DFT results

ZnFeO(BO3) [Pmc21] by r2SCAN+U => energy above the ground-state hull 43 meV atom⁻¹, density ρ 4.79 g/cc
UY₃Na₄Se₈ [R-3m, no. 166] by r2SCAN+rVV10 => energy above the ground-state hull 6 meV atom⁻¹, atomization energy per atom 4.70 eV atom⁻¹, density ρ 4.99 g/cc, formation energy E_f calculated with spin–orbit coupling (SOC) -1.871 eV atom⁻¹
CsCl4 [P21/c] by r2SCAN+rVV10 => energy above the ground-state hull 1 meV atom⁻¹, atomization energy per atom 2.31 eV atom⁻¹, density ρ 2.95 g/cc
IrLa₃O₇ [Cmcm, no. 63] by r2SCAN => energy above the ground-state hull 0.0 meV atom⁻¹, atomization energy per atom 6.39 eV atom⁻¹, density ρ 7.50 g/cc, formation energy E_f calculated with spin–orbit coupling (SOC) -2.875 eV atom⁻¹